RbKIn2P2O [I4mm, No. 107] by PBEsol => unit cell volume (Z = 2) 331.6 Å³, volume per atom 23.68 Å³
CsCeO2F [P4/mmm, No. 123] by r²SCAN+rVV10 => volume of the conventional unit cell 92.00 Å³, number of formula units Z 1
Ca2BiCl [R-3m, No. 166] by optB88-vdW => unit-cell volume (hexagonal axes) 371.5 Å³, number of formula units Z 3
alluaudite-type AgMn3(H2AsO4)(AsO4)2 by r²SCAN+U => volume of the unit cell 998.8 Å³, number of formula units Z 4
Nb9O21(AsO4) [I-4, No. 82] by r2SCAN => unit cell volume 947.8 Å³, number of formula units Z 2, volume per atom 13.54 Å³
D-type erbium(III) sulfide by optB86b-vdW => cell volume 683.4 Å³, number of formula units Z 6
BaSnN2 [I-42d, No. 122] by PBEsol => volume of the conventional unit cell (16 atoms) 289.8 Å³, volume per atom 18.12 Å³
Ag3SO4F [P-43m, No. 215] by SevenNet-0 (machine-learned potential) => unit cell volume 132.3 Å³, number of formula units Z 1
TiF3Cl [Pm-3m, No. 221] by PBEsol => conventional cell volume 61.72 Å³, number of formula units Z 1
tantalum [Im-3m, No. 229] by PBE => volume of the unit cell (2 atoms) 36.62 Å³
SrMg2Zn2 [C2/m, No. 12] by BEEF-vdW => cell volume V (Z = 2) 258.5 Å³
vacancy-ordered double perovskite cesium tellurium chloride by r2SCAN => unit cell volume (36 atoms) 1182 Å³
Ga7AlP2As6 [R3, No. 146] by PBEsol => volume of the unit cell (hexagonal axes) 968.7 Å³, number of formula units Z 3, volume per atom 20.18 Å³
C6H4F8N2P4 [P-1, No. 2] by r²SCAN+rVV10 => unit-cell volume 628.8 Å³, number of formula units Z 2
Bi4MgTe7 [P-3m1, No. 164] by HSE06+D3 => conventional cell volume 373.2 Å³, number of formula units Z 1
CuMg14NiO16 [Pmmm, No. 47] by r²SCAN+U => cell volume V 297.3 Å³, number of formula units Z 1, volume per atom 9.290 Å³
TiTaMoRh [F-43m, No. 216] by r2SCAN => unit-cell volume (16 atoms) 249.9 Å³
SrPdSi [P213, No. 198] by r2SCAN => volume of the conventional unit cell (12 atoms) 278.2 Å³
TlPb2Te2Br [I4/mmm] by r2SCAN => unit cell volume 430.9 Å³, number of formula units Z 2, volume per atom 35.91 Å³
C9H13Cl3N2O [P-1, No. 2] by r²SCAN+rVV10 => cell volume V (Z = 2) 612.1 Å³
ScSeS [P-1, No. 2] by SevenNet-l3i5 (machine-learned potential) => unit cell volume 132.4 Å³, number of atoms in the cell 6, volume per atom 22.06 Å³
Ti2WMoAl12 [I4/mmm, No. 139] by PET-MAD-S 1.6 (machine-learned potential) => volume of the conventional unit cell 483.3 Å³, number of atoms in the cell 32
Hf2TaZrS8 [P3m1, No. 156] by rVV10 => volume of the conventional unit cell (12 atoms) 265.0 Å³, volume per atom 22.08 Å³
O3-type potassium chromite by r2SCAN => volume of the conventional unit cell (hexagonal axes, 12 atoms) 143.3 Å³
Zr7TaO16 [P1] by r2SCAN => unit cell volume (Z = 1) 270.7 Å³
SrIr3Be2 [P6/mmm, No. 191] by r2SCAN => cell volume V (6 atoms) 88.80 Å³
Si3As4 [P31c, No. 159] by PET-OMat-S (machine-learned potential) => volume of the conventional unit cell 661.2 Å³, number of formula units Z 4
Ba2PtUS6 [I4/m, No. 87] by r²SCAN+rVV10 => unit-cell volume 495.0 Å³, number of atoms in the cell 20, volume per atom 24.75 Å³
L12 TaRh3 [Pm-3m, No. 221] by sX-LDA => unit cell volume 55.43 Å³, number of atoms in the cell 4
SnWO5 [I4mm] by r2SCAN => volume of the unit cell (Z = 2) 258.9 Å³
PbGd2Se4 [P2/m, No. 10] by r2SCAN => volume of the conventional unit cell (7 atoms) 213.8 Å³
ReRu [R-3m, No. 166] by PET-OMAD-S (machine-learned potential) => unit-cell volume (hexagonal axes) 84.09 Å³, number of atoms in the cell 6